First-principles data

the titanium nitride Ti4N [C2/m] was studied in r2SCAN, where its unit cell volume (10 atoms) equals 144.9 Å³. Within r2SCAN, Ca2PCl [R-3m] is found to have a unit cell volume (hexagonal axes) of 304.8 Å³, a number of atoms in the cell of 12 and a volume per atom of 25.40 Å³.